DFT results

Formula & Space group & Case & Method & Remark & Pair interaction energy E$_{int}$ (negative values indicate attraction) [eV] \\
\hline
Pt$_{7}$SbS$_{8}$ & P1 & two solute atoms far from each other & GFN1-xTB (tight binding) & - & 0.157 \\
In$_{7}$GeN$_{6}$As$_{2}$ & Pmm2 & two solute atoms far from each other & DFT (PBEsol) & doubtful & 0.104 \\